DFT results

r²SCAN predicts that K3Rh(C2O4)2Cl2·4H2O [C2/m] has a formation energy per atom of -1.31 eV atom⁻¹. r²SCAN predicts that Nb3Sb [Pm-3n] has an incompressibility of 181 GPa.